First-principles data

crystal	space group	functional	cell volume [Å³]	number of atoms in the cell
Bi2TeSe2	C2/m	r²SCAN+D3(BJ)	621.8	20